Computed values

RbSc(SeO3)2 in P63mc / HSEsol / unit cell volume (Z = 2) 327.6 Å³
Ni<sub>7</sub>Si<sub>3</sub> in C2/m / DFT-r2SCAN / unit cell volume (Z = 2) 211.8 Å³
Tl<sub>3</sub>KI<sub>4</sub> in Cmmm / DFT-r2SCAN / unit cell volume 705.7 Å³ / number of formula units Z 2 / volume per atom 44.10 Å³
CuCa<sub>3</sub>Sr in Cmcm / DFT-r2SCAN / unit cell volume 757.8 Å³ / number of formula units Z 4 / volume per atom 37.89 Å³
SnInPd<sub>6</sub> in Fm-3m / DFT-r2SCAN / unit cell volume 511.9 Å³ / number of formula units Z 4
ZnCuZr<sub>2</sub> in P4/mmm / DFT-r2SCAN / unit cell volume 71.28 Å³ / number of formula units Z 1
GaCoGe in Pnma / DFT-r2SCAN / unit cell volume 172.4 Å³ / number of formula units Z 4 / volume per atom 14.37 Å³
ThPtLaN<sub>3</sub> in P-1 / DFT-r2SCAN / unit cell volume (Z = 2) 186.1 Å³
ZnBe<sub>2</sub>Se<sub>2</sub>Te in I-4m2 / DFT-r2SCAN / unit cell volume (Z = 2) 249.5 Å³
TaO<sub>2</sub> (tantalum dioxide) in Fmm2 / rVV10 / unit cell volume 153.5 Å³ / number of atoms in the cell 12
NbP (niobium phosphide) in F-43m / PET-MAD-S 1.6 (machine-learned potential) / unit cell volume 173.4 Å³ / number of formula units Z 4
HfBr in R-3m / rev-vdW-DF2 / unit cell volume (hexagonal axes, Z = 6) 289.2 Å³ / volume per atom 24.10 Å³
PdTa<sub>3</sub> in Cmmm / DFT-r2SCAN / unit cell volume (8 atoms) 136.7 Å³
MnCa<sub>4</sub> in P-3m1 / DFT-r2SCAN / unit cell volume (Z = 1) 184.8 Å³ / volume per atom 36.96 Å³
TaAlSn<sub>2</sub>O<sub>6</sub> in R-3 / MACE-MPA-0 (machine-learned potential) / unit cell volume (hexagonal axes) 368.1 Å³ / number of formula units Z 3
MgZnS2 in P-4m2 / r2SCAN+rVV10 / unit cell volume 83.44 Å³ / number of formula units Z 1
AsSeI in P3m1 / r2SCAN+rVV10 / unit cell volume (3 atoms) 85.83 Å³
AgScBaS<sub>2</sub>Se in Cmcm / r2SCAN+rVV10 / unit cell volume 566.0 Å³ / number of atoms in the cell 24
CuCdTeF in P4/nmm / LAK / unit cell volume (Z = 2) 153.7 Å³
VLiO<sub>2</sub> in Fd-3m / DFT-r2SCAN / unit cell volume (64 atoms) 556.2 Å³
SnNb<sub>2</sub> in I4/mmm / DFT-PBEsol / unit cell volume (6 atoms) 112.1 Å³
MgCd2Ge3As6 in C2 / DFT-HSE06 / unit cell volume 603.1 Å³ / number of formula units Z 2 / volume per atom 25.13 Å³
Au<sub>3</sub>Cr in I4/mmm / DFT-r2SCAN / unit cell volume 272.8 Å³ / number of formula units Z 4 / volume per atom 17.05 Å³
Al<sub>7</sub>As<sub>3</sub>P<sub>4</sub> in R3m / DFT-r2SCAN / unit cell volume (hexagonal axes, 42 atoms) 902.0 Å³
Li2ScMgSnSb in R3m / DFT-HSE06 / unit cell volume (hexagonal axes) 446.6 Å³ / number of atoms in the cell 18
ScCuSeS in C2/m / DFT-r2SCAN / unit cell volume (Z = 4) 313.4 Å³
La8Ge3SbTe4 in R-3m / r2SCAN+rVV10 / unit cell volume (hexagonal axes, Z = 3) 1584 Å³
GeSc2Te4 in I-4m2 / DFT-PBE / unit cell volume (Z = 2) 411.6 Å³ / volume per atom 29.40 Å³
AgAu<sub>7</sub> in Pmmm / EAM (force field) / unit cell volume (8 atoms) 135.3 Å³
Ti<sub>3</sub>MgLa<sub>2</sub>Ca<sub>2</sub>O<sub>12</sub> in P1 / DFT-HSE06 / unit cell volume (Z = 1) 233.6 Å³ / volume per atom 11.68 Å³
W<sub>2</sub>CsS<sub>6</sub> in Fd-3m / PET-MAD-S 1.6 (machine-learned potential) / unit cell volume (Z = 8) 1944 Å³
ordered CdS<sub>0.5</sub>Se<sub>0.5</sub> in R3m / rVV10 / unit cell volume (hexagonal axes) 275.2 Å³ / number of atoms in the cell 12 / volume per atom 22.94 Å³